Computed values

[r2SCAN meta-GGA] NiOs2Al3 [Cmmm]: total spin moment = 0.00 μB per formula unit
[r2SCAN meta-GGA] Ag2SnAs2O6 [P-3m1]: magnetic moment per formula unit = 0.00 μB